Calculated properties

## LuHfNO2 [Pmma]
MACE-MPA-0 (machine-learned potential) results
volume of the unit cell (10 atoms): 134.3 Å³

## 2H-tungsten(IV) selenide [No. 194]
DFT (LDA) results
unit cell volume: 116.7 Å³
number of atoms in the cell: 6